DFT results

We ran DFT-r2SCAN on BaPtV2O8 (space group P-3) (at 600 K) and found that its phonon frequency below which 50% of the heat is carried is 50 1/cm and its phonon frequency below which 90% of the heat is carried is 483 1/cm. We ran DFT-r2SCAN on Ca6O5F (space group C2/m) and found that its unscreened Drude ħω_p is 3.21 eV, its smallest principal Drude plasma energy ħω_p is 3.13 eV, its lowest-energy plasmon is 1.83 eV, its transparency bandwidth above the plasmon resonance is 3.73 eV, its α_s (opaque sample) is 54 % and its luminous transmittance of a 10 nm thick film is 97 %. When the 2D heterostructure SnS/MoSi2N4 is calculated with HSE06 with r2SCAN's spin-orbit shift, the calculated band gap of MoSi2N4 is 2.40 eV and the calculated band gap of SnS is 2.13 eV. We ran r2SCAN with HSE06 band edges on O vacancy in SrCaTi2O6 (space group Pmc21) (site 2b at 0.5 0.32 0.49, in the growth that favours it most) (remark: further charges may be stable) and found that its formation energy at the VBM for charge state +2 is -6.75 eV, its formation energy at the VBM for charge state +1 is -2.88 eV and its formation energy at the VBM for charge state 0 is 1.00 eV. When La4Mg3W3O18 (space group C2/m) is calculated with DFT-HSE06, the volume is 13 Å3/atom. When alpha-BaCu2S2 is calculated with DFT-r2SCAN, the electron effective mass for density of states calculations is 1.7 m_0, the effective density of states in the conduction band at 300 K is 5.4e+19 cm⁻³, the energy separation between the two lowest conduction bands is 0.00 eV, the hole eff. mass is 0.81 m_0, the valence band DOS mass is 0.99 m_0 and the effective density of states at the valence band edge at 300 K is 2.5e+19 cm⁻³. We ran DFT-PBEsol on IrPd3Zn4 (space group P4/mmm) and found that its wavenumber of the lowest-lying optical phonon at the Brillouin zone centre (negative if imaginary) is 71.97 1/cm, its phonon contribution to the basal-plane electrical resistivity at 300 K is 6.034 μΩ·cm, its c-axis ρ_e-ph at 300 K is 7.876 μΩ·cm, its e-ph coupling constant is 0.177 and its 300 K electron mean free path is 25.57 nm. We ran DFT-r2SCAN on TbGa3(BO3)4 (space group R32) and found that its average Bader volume per Tb atom is 14.0 Å3, its average Bader volume per Ga atom is 6.9 Å3, its average Bader volume per B atom is 1.4 Å3 and its average Bader volume per O atom is 12.6 Å3. We ran r2SCAN + spin-orbit coupling on holes in Ba3Sr4O7 (space group Immm) and found that its absolute Seebeck coefficient S(T = 900 K) at doping level N = 1e+18 cm⁻³ is 819 μV/K, its absolute Seebeck coefficient S(T = 900 K) at doping level N = 1e+19 cm⁻³ is 621 μV/K, its absolute Seebeck coefficient S(T = 900 K) at doping level N = 1e+20 cm⁻³ is 424 μV/K and its absolute Seebeck coefficient S(T = 900 K) at doping level N = 1e+21 cm⁻³ is 233 μV/K. When Cd5SSeTe3 (space group R3m) (ε = +1.6% along [0001], all other strain components zero) is calculated with DFT-PBEsol, the wavenumber of the lowest-lying optical phonon at the Brillouin zone centre (negative if imaginary) is 21.44 1/cm. We ran DFT-r2SCAN on ScSi2O6 (space group P-1) and found that its calculated density is 2.99 g/cm³, its energy above the lowest-energy combination of other phases is 41 meV per atom and its energy of cohesion is 6.45 eV/atom. When Li2MgPd2In2 (space group R-3m) is calculated with DFT-r2SCAN, the plasma frequency is 6.27 eV, the rms band velocity at the Fermi level is 9.60 ×10⁵ m/s, the product of electrical resistivity ρ and carrier mean free path λ is 12.6 ×10⁻¹⁶ Ω m², the ħω_p,min is 6.07 eV, the largest principal plasma frequency is 6.37 eV and the electrical resistivity times electron mean free path (ρ·λ) for transport along the best axis is 12.3 ×10⁻¹⁶ Ω m². When Ba4SbAsI2 (space group P2/m) is calculated with DFT-r2SCAN, the non-SOC r2SCAN band gap is 1.19 eV. We ran BEEF-vdW on TiNiAgAl (space group F-43m) (at 8 GPa) and found that its mean density of states in a window of roughly ±0.2 eV centred on E_F is 0.544 states/eV per atom and its Fermi velocity averaged over the Fermi surface is 3.188 10⁵ m/s. We ran DFT-r2SCAN on Ag2Au5Al (space group Pbam) and found that its distance between the nearest gold and aluminum atoms is 2.63 Å and its distance between the nearest silver and gold atoms is 2.83 Å. We ran DFT-r2SCAN on Fe2CoAl (space group P4/nmm) and found that its calculated density is 6.99 g/cm³, its energy above the lowest-energy combination of other phases is 32 meV per atom, its energy of cohesion is 4.67 eV/atom and its total DOS at the Fermi energy is 0.44 per eV per atom.